First-principles data

Na6CaBr8 (Fm-3m) by r2SCAN+rVV10 => splitting of the top two valence bands 0.00 eV
PbTiO4 (I41md) by DFT-r2SCAN => splitting of the top two valence bands 0.34 eV